- orthorhombic CdMg6W3Zn2 (Fmmm): DFT (PBEsol) volume of the unit cell (Z = 4) 815.2 Å³
- MgTi3V9O16 (R-3m): r2SCAN+U unit cell volume (hexagonal axes, 87 atoms) 931.8 Å³
- SrIrPdGa2 (I-4m2): SOGGA volume of the conventional unit cell 187.6 Å³, number of atoms in the cell 10
- cubic YZn11 (Pm-3m): DFT (PBEsol) conventional cell volume (Z = 3) 547.2 Å³, volume per atom 15.20 Å³
- orthorhombic Ge3O9TiZr2 (Amm2): DFT (PBEsol) unit cell volume 398.3 Å³, number of atoms in the cell 30
- monoclinic I5PSr4 (C2/m): r2SCAN+rVV10 cell volume (20 atoms) 806.0 Å³
- monoclinic Ag2CuSn4 (C2/m): DFT (PBEsol) volume of the unit cell 300.1 Å³, number of atoms in the cell 14
- Th2Ru3Ga (R-3m): r2SCAN meta-GGA unit cell volume (hexagonal axes, Z = 3) 338.8 Å³, volume per atom 18.82 Å³
- cubic BaPt2 (P4332): DFT (PBE) volume of the unit cell 331.1 Å³, number of atoms in the cell 12
- rhombohedral As2Au4Sr (R-3m): r2SCAN meta-GGA unit cell volume (hexagonal axes) 442.7 Å³, number of atoms in the cell 21
- orthorhombic nickel monosilicide (Pnma): GFN1-xTB (tight binding) (remark: doubtful: it relaxed to a cell whose proportions differ from the given one's by over 8%) volume of the unit cell 111.6 Å³, number of formula units Z 4
- triclinic Cd2HgS2Se (P1): DFT (PBEsol) volume of the unit cell (Z = 2) 271.5 Å³, volume per atom 22.62 Å³
- trigonal As2Ge2Te5 (P-3m1): rVV10 cell volume (9 atoms) 261.5 Å³, volume per atom 29.05 Å³
- tetragonal copper indium diselenide (I41/amd): r2SCAN meta-GGA cell volume V (16 atoms) 327.9 Å³
- hexagonal Lu2Mn3Ru (P63/mmc): r2SCAN meta-GGA conventional cell volume (12 atoms) 211.8 Å³, volume per atom 17.65 Å³
- Mg2PbZnSe4 (I-42m): DFT (PBEsol) cell volume V (Z = 2) 443.5 Å³, volume per atom 27.72 Å³